Simulation summary

Mg₈Rh₂Zn (C2/m, No. 12) was studied in r²SCAN, where its reflectance at 450 nm equals 65 %, its reflectance at 550 nm equals 67 %, its reflectance at 633 nm equals 65 % and its reflectance at 650 nm equals 64 %.
Within r²SCAN, Ba₃Zn₄Ge₄ (Immm, No. 71) is found to have a reflectance at 450 nm of 50 %, a reflectance at 550 nm of 50 %, a reflectance at 633 nm of 48 % and a reflectance at 650 nm of 47 %.
Within r²SCAN+rVV10, Zr₃Te₄ (P6₃/m, No. 176) is found to have a reflectance at 450 nm of 31 %, a reflectance at 550 nm of 33 %, a reflectance at 633 nm of 35 % and a reflectance at 650 nm of 34 %.
Within r²SCAN, La2Ni3PdGe4 (P-4m2) is found to have a reflectance at 450 nm of 40 %, a reflectance at 550 nm of 48 %, a reflectance at 633 nm of 46 % and a reflectance at 650 nm of 46 %.